First-principles data

When CoPt3 in Pmm2 is calculated with r2SCAN meta-GGA, the average Bader volume of Co is 10.3 Å3 and the average Bader volume of Pt is 16.0 Å3.
We ran r²SCAN+rVV10 on Cs3In2Br9 in P63/mmc and found that its average Bader volume of Cs is 38.6 Å3, its average Bader volume of In is 15.2 Å3 and its average Bader volume of Br is 37.8 Å3.
We ran r²SCAN+U on CaPu(PO4)2 in C2/m and found that its average Bader volume of Ca is 12.4 Å3, its average Bader volume of Pu is 16.4 Å3, its average Bader volume of P is 2.8 Å3 and its average Bader volume of O is 15.8 Å3.
We ran r2SCAN meta-GGA on Mn(N2H4)(SO4) in Pccn and found that its average Bader volume of Mn is 10.2 Å3, its average Bader volume of N is 12.3 Å3, its average Bader volume of H is 3.2 Å3, its average Bader volume of S is 3.5 Å3 and its average Bader volume of O is 15.6 Å3.
We ran r²SCAN+rVV10 on Eu5Bi3 in P63/mcm and found that its average Bader volume of Eu is 26.1 Å3 and its average Bader volume of Bi is 48.4 Å3.
When HfTe2S6 in C2/m is calculated with r²SCAN+rVV10, the average Bader volume of Hf is 12.4 Å3, the average Bader volume of Te is 19.1 Å3 and the average Bader volume of S is 28.1 Å3.
When TiPH in P-6m2 is calculated with r2SCAN meta-GGA, the average Bader volume of Ti is 8.7 Å3, the average Bader volume of P is 18.5 Å3 and the average Bader volume of H is 4.8 Å3.
When Ba8Pt2AuIn in P2/m is calculated with r2SCAN meta-GGA, the average Bader volume of Ba is 43.7 Å3, the average Bader volume of Pt is 50.9 Å3, the average Bader volume of Au is 54.0 Å3 and the average Bader volume of In is 78.7 Å3.
When SrCaAl4O8 in Imm2 is calculated with r2SCAN meta-GGA, the average Bader volume of Sr is 18.3 Å3, the average Bader volume of Ca is 11.9 Å3, the average Bader volume of Al is 3.5 Å3 and the average Bader volume of O is 16.7 Å3.
When Rh2CuGa in Fm-3m is calculated with r2SCAN meta-GGA, the average Bader volume of Rh is 15.6 Å3, the average Bader volume of Cu is 10.3 Å3 and the average Bader volume of Ga is 10.7 Å3.
We ran r2SCAN meta-GGA on UCo4B4 in P42/nmc and found that its average Bader volume of U is 16.7 Å3, its average Bader volume of Co is 9.8 Å3 and its average Bader volume of B is 7.9 Å3.
We ran r²SCAN+rVV10 on Na2AsI5 in Cm and found that its average Bader volume of Na is 11.1 Å3, its average Bader volume of As is 19.5 Å3 and its average Bader volume of I is 53.2 Å3.
When RbKAuSb in Ama2 is calculated with r²SCAN+rVV10, the average Bader volume of Rb is 30.1 Å3, the average Bader volume of K is 24.4 Å3, the average Bader volume of Au is 36.7 Å3 and the average Bader volume of Sb is 48.0 Å3.
When Ca3Ru4Sn4 in I-43m is calculated with r2SCAN meta-GGA, the average Bader volume of Ca is 15.6 Å3, the average Bader volume of Ru is 21.9 Å3 and the average Bader volume of Sn is 30.1 Å3.
When Na3Ac2BiS6 in C2/m is calculated with r²SCAN+rVV10, the average Bader volume of Na is 9.7 Å3, the average Bader volume of Bi is 22.2 Å3, the average Bader volume of Ac is 24.5 Å3 and the average Bader volume of S is 34.8 Å3.
We ran r²SCAN+U on NiFe5(PO4)6 in P1 and found that its average Bader volume of Ni is 8.0 Å3, its average Bader volume of Fe is 7.9 Å3, its average Bader volume of P is 2.8 Å3 and its average Bader volume of O is 14.9 Å3.